Calculated properties

Compound & Space group & Method & Result \\
\hline
hexagonal InMgEr & P-62m, No. 189 & r2SCAN & unit-cell volume (Z = 3) 222.1 Å³ \\
VOsP & Pnma & r2SCAN & unit-cell volume 161.9 Å³; number of atoms in the cell 12; volume per atom 13.49 Å³ \\
trigonal AlNH$_{2}$ & P3m1, No. 156 & r2SCAN+rVV10 & unit-cell volume 38.40 Å³; number of atoms in the cell 4 \\
orthorhombic OsOI$_{2}$ & Immm, No. 71 & LDA & unit-cell volume (Z = 2) 184.5 Å³; volume per atom 23.06 Å³ \\